First-principles data

HSE06+D3 predicts that hexagonal Ni12Yb2P7 (space group P-6, no. 174) has a Debye temperature of 433 K.